Calculated properties

- Zn$_{3}$PtCa$_{4}$ in Pmm2: PBEsol + SOC phonon energy below which half of the resistivity at 77 K lies 9.5 meV
- Y$_{2}$CF$_{2}$ in P$\bar{3}$m1: r2SCAN static permittivity 25.2
- Pd$_{3}$Mg in I4/mmm: r2SCAN states at the Fermi level 0.49 per eV per atom
- Ga2NAs in R3m, neutral As vacancy, 28-atom cell, from the pure elements: PET-OMAD-S (machine-learned potential) defect formation energy -0.19 eV